Calculated properties

At the r2SCAN+rVV10 level, MgSnBi2 (I-42d) shows a conventional cell volume of 593.9 Å³, a number of formula units Z of 4 and a volume per atom of 37.12 Å³.
According to GFN1-xTB (tight binding), BAl5P6 (Cm) has a conventional cell volume (Z = 2) of 476.5 Å³.
At the r2SCAN+rVV10 level, Sc2Ge2Te5 (C2/m) shows a conventional cell volume of 1536 Å³ and a number of formula units Z of 6.
According to MACE-MPA-0 (machine-learned potential), Pd3Si (Pm-3m) has a conventional cell volume of 58.24 Å³ and a number of atoms in the cell of 4.
At the PBE level, Al2PAs (P-4m2) shows a conventional cell volume of 88.61 Å³, a number of formula units Z of 1 and a volume per atom of 22.15 Å³.
According to r2SCAN, MgY3Ir2 (P4/mmm) has a conventional cell volume of 135.1 Å³ and a number of formula units Z of 1.
According to SevenNet-0 (machine-learned potential), rock-salt RbCl (Fm-3m) has a conventional cell volume (8 atoms) of 302.5 Å³.
At the r2SCAN level, C15 YFe2 shows a conventional cell volume of 398.6 Å³, a number of formula units Z of 8 and a volume per atom of 16.61 Å³.
At the r2SCAN level, rock-salt KBr (Fm-3m) shows a conventional cell volume of 288.5 Å³ and a number of formula units Z of 4.
According to r2SCAN+U+rVV10, FeClF6 (P21) has a conventional cell volume (Z = 2) of 228.0 Å³.
At the optB86b-vdW level, Cs2LiAlAs2 (P-4m2) shows a conventional cell volume of 167.2 Å³, a number of atoms in the cell of 6 and a volume per atom of 27.86 Å³.
According to r2SCAN, Hf4S (P2/c) has a conventional cell volume of 211.4 Å³ and a number of formula units Z of 2.
At the optB86b-vdW level, Rb2CuVS4 (Fddd) shows a conventional cell volume of 1658 Å³, a number of atoms in the cell of 64 and a volume per atom of 25.91 Å³.
According to r2SCAN, CaZnSSe (Pmm2) has a conventional cell volume of 106.3 Å³ and a number of formula units Z of 1.
At the r2SCAN+SOC level, Rb2AuF (Cmcm) shows a conventional cell volume of 480.7 Å³, a number of atoms in the cell of 16 and a volume per atom of 30.04 Å³.
According to r2SCAN, W5Ge3 (I4/mcm) has a conventional cell volume (Z = 4) of 483.5 Å³ and a volume per atom of 15.11 Å³.
According to r2SCAN+U, SrFeP2O7 (P21/c) has a conventional cell volume (Z = 4) of 565.8 Å³.
According to HSE06, Eu (Im-3m) has a conventional cell volume of 99.48 Å³ and a number of atoms in the cell of 2.
According to EAM (force field), Fe5PtPd3Ni (P4mm) has a conventional cell volume of 128.3 Å³ and a number of formula units Z of 1.
At the r2SCAN level, zinc-blende GaSb (F-43m) shows a conventional cell volume (8 atoms) of 230.5 Å³ and a volume per atom of 28.81 Å³.
At the HSE06+D3(BJ) level, Zr2PSe2 (C2/m) shows a conventional cell volume of 208.5 Å³ and a number of formula units Z of 2.
At the r2SCAN level, SrMg2Ge2 (I4/mmm) shows a conventional cell volume (Z = 2) of 233.6 Å³.
At the GFN1-xTB (tight binding) level, 2H-Si shows a conventional cell volume of 88.10 Å³ and a number of atoms in the cell of 4.
At the r2SCAN+rVV10 level, K3Ru4P5 (Cmcm) shows a conventional cell volume (Z = 4) of 1137 Å³.